DFT results

- KScBr4 (space group C2/c, monoclinic): r2SCAN+rVV10 energy offset between the first and second valence bands 0.01 eV
- Cs3As5O9 (space group P31m, trigonal): r2SCAN energy offset between the first and second valence bands 0.00 eV
- RbTlF2 (space group Pmc21, orthorhombic): r2SCAN energy offset between the first and second valence bands 0.23 eV
- C13H15ClN4O3 (space group P1): r2SCAN+rVV10 energy offset between the first and second valence bands 0.04 eV
- Tm2H4Se (space group R-3m): r2SCAN energy offset between the first and second valence bands 1.69 eV
- C13H10O4S2 (space group P21/m, monoclinic): r2SCAN+rVV10 energy offset between the first and second valence bands 0.39 eV
- RbPbPmCl6 (space group P-31c, trigonal): r2SCAN+rVV10 energy offset between the first and second valence bands 0.00 eV
- C19H15F3N2 (space group P-1, triclinic): r2SCAN+rVV10 energy offset between the first and second valence bands 0.03 eV
- RbCu2Sc3Te6 (space group C2/m, monoclinic): r2SCAN+rVV10 energy offset between the first and second valence bands 0.45 eV
- C12H16N2OS (space group P-1, triclinic): r2SCAN+rVV10 energy offset between the first and second valence bands 0.05 eV
- Cs3NdAc2Se6 (space group C2/m, monoclinic): r2SCAN+rVV10 energy offset between the first and second valence bands 0.00 eV
- cubic potassium hexabromostannate: r2SCAN+rVV10 energy offset between the first and second valence bands 0.00 eV